DFT results

YAuZn2 (space group Cmcm) / r2SCAN meta-GGA / plasma frequency 4.67 eV / rms Fermi velocity 5.15 ×10⁵ m/s / resistivity times mean free path 12.7 ×10⁻¹⁶ Ω m² / lowest plasma frequency 4.34 eV / highest plasma frequency 5.11 eV / resistivity times mean free path along best axis 11.2 ×10⁻¹⁶ Ω m²
Y2PtGa (space group P4/mmm) / r2SCAN meta-GGA / mean Bader basin volume (Y) 15.6 Å³ / mean Bader basin volume (Pt) 30.7 Å³ / mean Bader basin volume (Ga) 25.8 Å³
Tb3ONSe2 (space group C2/m, #12), C atom occupying an O lattice site (C_O), in the growth that favours it most / r2SCAN with HSE06 band edges (remark: further charges may be stable) / formation energy with Fermi level in mid gap 3.17 eV
(100)-oriented Hf2Rh2Au surface (space group P4/mbm, #127), 11.0 Å film / BEEF-vdW (remark: doubtful: it includes the strain energy of another functional's geometry) / surface energy 1.71 J/m²
(112)-oriented Pd5Al6 surface (space group Immm, #71) / r2SCAN meta-GGA / surface energy 1.42 J/m²
indium tantalate (space group Pnc2, #30) / r2SCAN meta-GGA / lowest optical phonon at the zone centre (negative if imaginary) 118.0 cm⁻¹ / mean lattice thermal conductivity at 300 K 10.36 W/(m K) / mean lattice thermal conductivity at 300 K with a single isotope of each element 10.37 W/(m K)
HfZn2Ga (space group P4/mmm) / r2SCAN meta-GGA / states at the Fermi level 0.26 per eV per atom
hcp thallium / r2SCAN meta-GGA / states at Fermi level with spin-orbit coupling 0.39 per eV per atom
Mn6GePo4 (space group P4/n, #85) / r2SCANh / band gap by r2SCANh 0.93 eV / excess of the least direct gap over the band gap by r2SCANh 0.00 eV
TbWC2 (space group Pnma, #62) / r2SCAN meta-GGA / bulk modulus 218 GPa
Rb2Sc4O7 (space group P-31m) / r2SCAN shifted to the HSE06 gap / refractive index at 589 nm (across c) 1.90 / refractive index at 589 nm (along c) 1.89
Ga5P4Sb (space group Imm2, #44) / PET-MAD-S 1.6 (machine-learned potential) / shear modulus (Hill average) 44.75 GPa / Young's modulus (Hill average) 110.9 GPa / Poisson's ratio (Hill average) 0.239 / Vickers hardness (empirical estimate) 6.758 GPa / longitudinal speed of sound in a polycrystal 5.360 km/s / transverse speed of sound in a polycrystal 3.138 km/s
K3Ho2TmSe6 (space group C2/m, #12) / r2SCAN+rVV10 shifted to the HSE06 gap / refractive index at long wavelengths 2.27 / electronic permittivity 5.17 / refractive index at 589 nm 2.41 / birefringence at long wavelengths 0.120 / birefringence at 589 nm 0.164 / Abbe number 12
Zr6GaTe (space group I4/mmm, #139) / r2SCAN meta-GGA / formation energy -0.37 eV per atom
RbSn3Sb3 (space group Pnma), temperature: 900, bands: hse06, doping: 19 / Boltzmann transport at a constant relaxation time (r2SCAN's bands fitted to HSE06's, with spin-orbit coupling) / Seebeck coefficient with 10¹⁹ holes per cm³ at 900 K from the bands alone 429 μV/K / conductivity mass with 10¹⁹ holes per cm³ at 900 K 1.10 mₑ / complexity factor with 10¹⁹ holes per cm³ at 900 K 1.0 / peak power factor with holes at 900 K for 10 fs 19.9 μW/(cm K²) / peak power factor with holes at 900 K for 10 fs along the best axis 49.8 μW/(cm K²) / ratio of the best axis's peak power factor with holes at 900 K to the worst axis's at that doping 34.0
Al4C2SeS (space group I-4, #82), C monovacancy (V_C), site 2a at 0 0 0 / r2SCAN with HSE06 band edges (remark: further charges may be stable) / unpaired electrons (charge +2) 0.00 / unpaired electrons (charge +1) 1 / unpaired electrons (charge 0) 0.00
Au4Ge2Bi3 (space group P-1) / r2SCAN meta-GGA / resistivity times mean free path along worst axis 17.2 ×10⁻¹⁶ Ω m²
(001)-oriented cobalt hydroxide surface (space group C2/m, #12), terminated by H over O / r2SCAN+U+rVV10 / cleavage energy 43.2 meV/Å² / empty surface states below conduction bottom 0.74 eV / tensile surface stress averaged over directions 0.2 N/m
wurtzite GaN (space group P63mc), Ba on Ga's site / HSE06 hybrid DFT (remark: further charges may be stable) / zero phonon line (electron capture at charge 0) 1.97 eV / relaxation energy (electron capture at charge 0) 0.65 eV / mean phonon energy (electron capture at charge 0) 52 meV / lower bound on the Huang Rhys factor (electron capture at charge 0) 12.6 / classical barrier to nonradiative capture (electron capture at charge 0) 0.67 eV / emission peak if radiative (electron capture at charge 0) 1.32 eV
Zr4Al11Ge (space group Pmmm) / r2SCAN meta-GGA / states at the Fermi level per eV per atom of its element (Zr 4d) 0.61 / states at the Fermi level per eV per atom of its element (Al 3p) 0.12 / states at the Fermi level per eV per atom of its element (Ge 4s) 0.047 / states at the Fermi level per eV per atom of its element (Ge 4p) 0.25
VPt9Al2 (space group P4/mmm, #123) / r2SCAN meta-GGA / elastic constant (C11) 357 GPa / elastic constant (C12) 197 GPa / elastic constant (C13) 198 GPa / elastic constant (C33) 355 GPa / elastic constant (C44) 115 GPa / elastic constant (C66) 120 GPa
NaCaIrH6 (space group F-43m, #216) / r2SCAN meta-GGA / elastic constant (C11) 89.0 GPa / elastic constant (C12) 26.1 GPa / elastic constant (C44) 33.0 GPa
SrPtBr4 (space group I-4m2, #119) / r2SCAN+rVV10 / energy above hull 88 meV/atom / cohesive energy 3.61 eV/atom / density 5.16 g/cm³ / formation energy with spin-orbit coupling -1.258 eV/atom
Au7Ni (space group I4/mmm, #139) / HISS / density of states within about 0.2 eV of the Fermi level 0.304 states/eV per atom
Cs2LaCeS4 (space group P2/m, #10) / r2SCAN+rVV10 / magnetisation 0.046 T
Sr2Ni4GaGe (space group Pmm2), 1 + 1 superlattice / r2SCAN meta-GGA / formation energy -0.39 eV per atom
BaNi(SeO3)2 (space group C2/c, #15) / r2SCAN+U / formation energy -1.57 eV per atom
CaCr2F10 (space group C2, #5) / HSE06 hybrid DFT / electronic permittivity 2.23 / refractive index 1.49 / birefringence 0.039 / reflectance below the gap 0.039 / electronic polarisability 13.3 Å³ per formula unit
HfZrO4 (space group Pc), O vacancy, an ordered alloy / HSE06 hybrid DFT / transition level above valence band (+2/+1) 3.74 eV / transition level below conduction band (+2/+1) 1.85 eV / transition level above valence band (+1/0) 3.85 eV / transition level below conduction band (+1/0) 1.73 eV / transition level above valence band (0/-1) 5.10 eV / transition level below conduction band (0/-1) 0.48 eV
ZnBeO2 (space group I-42d, #122) / an optimally tuned hybrid (PBE-based) / tuned share of exact exchange at short range 30.4 % / spread of the Wannier function that it's tuned on 0.93 Å²
zirconium disulfide (space group I4/m, #87) / r2SCAN+rVV10 / mean Bader basin volume (Zr) 12.4 Å³ / mean Bader basin volume (S) 30.0 Å³
Ti3NiGa2 (space group P4/mmm) / r2SCAN meta-GGA / reflectance (450 nm) 51 % / reflectance (550 nm) 50 % / reflectance (633 nm) 49 % / reflectance (650 nm) 50 %